Formula, Space group, Theory, Result
Bi₃(Se₂O₅)(SeO₃)₃F, "P2₁, #4", DFT-r2SCAN, occupation n_2p per O atom 4.9; band center ε_2p − E_VBM of occupied O states -2.67 eV; occupation n_2p per F atom 5.6; band center ε_2p − E_VBM of occupied F states -3.41 eV
Rb2ThPuSe4, P2/m, r2SCAN+rVV10, occupation n_4p per Rb atom 6.0; band center ε_4p − E_F of occupied Rb states -12.72 eV; occupation n_6d per Th atom 2.3; occupation n_5f per Th atom 0.6; band center ε_5f − E_F of occupied Th states -3.21 eV; occupation n_6d per Pu atom 1.8
CaMgCu₁₀, "Pmmm, #47", DFT-r2SCAN, occupation n_3d per Cu atom 9.8; band center ε_3d − E_F of occupied Cu states -3.13 eV
NiRh₄CuGa₂, "P4/mmm, #123", DFT-r2SCAN, occupation n_4s per Ga atom 1.2; band center ε_4s − E_F of occupied Ga states -7.23 eV; occupation n_4p per Ga atom 2.2; band center ε_4p − E_F of occupied Ga states -3.91 eV
Sc₆PtAs₂Se₃, "C2/m, #12", DFT-r2SCAN, occupation n_4p per As atom 4.1; band center ε_4p − E_F of occupied As states -3.28 eV; occupation n_4p per Se atom 4.8; band center ε_4p − E_F of occupied Se states -4.62 eV
Mg2CoRuSb2, Ibam, DFT-r2SCAN, occupation n_5p per Sb atom 4.0; band center ε_5p − E_F of occupied Sb states -3.78 eV
NiSnS, "Pca2₁, #29", DFT-r2SCAN, occupation n_3d per Ni atom 8.8; band center ε_3d − E_F of occupied Ni states -2.14 eV; occupation n_5s per Sn atom 1.5; band center ε_5s − E_F of occupied Sn states -7.17 eV; occupation n_5p per Sn atom 2.4; occupation n_3p per S atom 4.6
Na₄Li₂SnO₅, "I4mm, #107", DFT-r2SCAN, occupation n_5s per Sn atom 0.7; band center ε_5s − E_VBM of occupied Sn states -5.55 eV; occupation n_5p per Sn atom 1.0; band center ε_5p − E_VBM of occupied Sn states -2.92 eV; occupation n_2p per O atom 5.3; band center ε_2p − E_VBM of occupied O states -1.36 eV